Q: What does DFT-r2SCAN give for cubic Co₂HfIn (Fm3̄m)?
A: The energy above the ground-state hull is 0.0 meV atom⁻¹, the cohesive energy (E_coh) is 4.86 eV per atom, the DOS(E_F) is 0.27 per eV per atom, the unenhanced Sommerfeld coefficient γ is 2.52 mJ/(mol K²), the ρ is 11.19 g/cm^3 and the spin-orbit-corrected formation energy per atom is -0.305 eV per atom.

Task: estimate the DFT-r2SCAN result for YPdCuGa2 (I-4m2).
Answer: energy above the ground-state hull 52 meV atom⁻¹, cohesive energy (E_coh) 4.19 eV per atom, DOS(E_F) 0.56 per eV per atom, unenhanced Sommerfeld coefficient γ 6.60 mJ/(mol K²) and ρ 7.49 g/cm^3

Task: estimate the DFT-r2SCAN result for orthorhombic B₂W₃ (Immm).
Answer: energy above the ground-state hull 110 meV atom⁻¹, cohesive energy (E_coh) 7.46 eV per atom, DOS(E_F) 0.36 per eV per atom, unenhanced Sommerfeld coefficient γ 4.25 mJ/(mol K²), ρ 16.33 g/cm^3 and spin-orbit-corrected formation energy per atom -0.188 eV per atom

Q: What does DFT-r2SCAN give for tetragonal CuPd₂W (P4/mmm)?
A: The energy above the ground-state hull is 60 meV atom⁻¹, the cohesive energy (E_coh) is 5.05 eV per atom, the DOS(E_F) is 0.46 per eV per atom, the unenhanced Sommerfeld coefficient γ is 4.36 mJ/(mol K²), the ρ is 13.5 g/cm^3 and the spin-orbit-corrected formation energy per atom is -0.023 eV per atom.